1. RhZrAs (space group Pnma): r2SCAN meta-GGA imaginary part of the interband dielectric function at 3 eV 18, imaginary part of the interband dielectric function at 5 eV 9.3
2. BiAgPd3 (space group P21/m): r2SCAN meta-GGA imaginary part of the interband dielectric function at 3 eV 11, imaginary part of the interband dielectric function at 5 eV 5.8
3. La6P3SeS2 (space group C2/m): r²SCAN+rVV10 imaginary part of the interband dielectric function at 3 eV 5.1, imaginary part of the interband dielectric function at 5 eV 7.2
4. TiPd14In (space group P4/mmm): r2SCAN meta-GGA imaginary part of the interband dielectric function at 0.5 eV 82, imaginary part of the interband dielectric function at 0.75 eV 69, imaginary part of the interband dielectric function at 1 eV 49, imaginary part of the interband dielectric function at 1.25 eV 44, imaginary part of the interband dielectric function at 1.5 eV 40, imaginary part of the interband dielectric function at 2 eV 24